{"compound": "orthorhombic ScGe₂", "space_group": "Cmcm, no. 63", "method": "HSE06", "unit-cell volume (12 atoms) [Å³]": 219.4}
{"compound": "monoclinic Sb₂RuFeO₆", "space_group": "Cm, no. 8", "method": "CHGNet 0.3.0 (machine-learned potential)", "remark": "doubtful: it relaxed to a cell whose proportions differ from the given one's by over 8%", "unit cell volume (Z = 2) [Å³]": 292.7}
{"compound": "BaCaTi2O6", "space_group": "P4mm", "method": "rigid-ion Morse (force field)", "remark": "doubtful: it relaxed to a cell whose proportions differ from the given one's by over 8%", "unit cell volume [Å³]": 121.2, "number of formula units Z": 1}
{"compound": "orthorhombic Hf₃CON", "space_group": "Imm2, no. 44", "method": "PBE", "unit-cell volume [Å³]": 145.8, "number of formula units Z": 2}
{"compound": "Ba3Ir2O7", "space_group": "I4/mmm", "method": "r2SCAN", "conventional cell volume [Å³]": 346.1, "number of atoms in the cell": 24}
{"compound": "orthorhombic SnSiO₄", "space_group": "Pmmm, no. 47", "method": "SevenNet-0+D3(BJ) (machine-learned potential)", "volume of the unit cell [Å³]": 122.2, "number of formula units Z": 2}
{"compound": "Cu2TiTe3", "space_group": "C2/m", "method": "rev-vdW-DF2", "volume of the unit cell [Å³]": 557.3, "number of formula units Z": 4}
{"compound": "orthorhombic Sc₃SbTe₂", "space_group": "Immm, no. 71", "method": "HISS+SOC", "unit cell volume (12 atoms) [Å³]": 301.6, "volume per atom [Å³]": 25.13}
{"compound": "monoclinic In₂Ga₂AlAs₄P", "space_group": "Cm, no. 8", "method": "SevenNet-l3i5 (machine-learned potential)", "cell volume (20 atoms) [Å³]": 505.3}
{"compound": "tetragonal BaMgCu", "space_group": "P4/nmm, no. 129", "method": "r2SCAN", "unit cell volume (Z = 2) [Å³]": 182.0}
{"compound": "orthorhombic Ga₂In₆SbAs₇", "space_group": "Amm2, no. 38", "method": "PBEsol", "conventional cell volume (32 atoms) [Å³]": 881.6}
{"compound": "Li2CrO3", "space_group": "C2/m", "method": "r2SCAN", "unit cell volume [Å³]": 394.6, "number of atoms in the cell": 48}
{"compound": "hexagonal IrNiGe", "space_group": "P6₃/mmc, no. 194", "method": "r2SCAN", "unit cell volume (Z = 2) [Å³]": 80.23}
{"compound": "YMgAuO3", "space_group": "P21/m", "method": "r2SCAN", "unit cell volume (12 atoms) [Å³]": 164.9}
{"compound": "NaCu3Te2", "space_group": "R-3m", "method": "r2SCAN", "remark": "doubtful: this method may have relaxed the cell to another structure than the given one", "volume of the conventional unit cell (hexagonal axes) [Å³]": 370.7, "number of formula units Z": 3}
{"compound": "WCr", "space_group": "Pm-3m", "method": "PBE", "unit cell volume [Å³]": 27.72, "number of formula units Z": 1}